DFT results

HSE predicts that AgTiS2 in P63/mmc, No. 194 has a computed energy gap of 0.00 eV. r²SCAN gives PN2H in P2/c, No. 13 a one-dimensional rms displacement of P atoms at 298 K of 0.062 angstrom, a one-dimensional rms displacement of N atoms at 298 K of 0.082 angstrom and a one-dimensional rms displacement of H atoms at 298 K of 0.190 angstrom.